DFT results

At the r²SCAN level, SrPdCuGa2 (I-4m2) shows an interband part of Im ε(ω) at a photon energy of 3 eV of 5.2 and an interband part of Im ε(ω) at a photon energy of 5 eV of 5.7.
At the HSEsol level, zincblende magnesium monosulfide shows a theoretical energy band gap of 4.45 eV.
At the HSE06 level, Na2SrPbBr6 (sodium strontium lead bromide) (R3) shows a theoretical smallest valence-to-conduction band gap at the same k-point of 4.871 eV.
At the v2-sregTM level, NiAs-type scandium monotelluride ([1-100] axis strained by +2%, remaining dimensions unchanged) shows a DOS within ~0.2 eV of E_F of 0.847 states/eV per atom.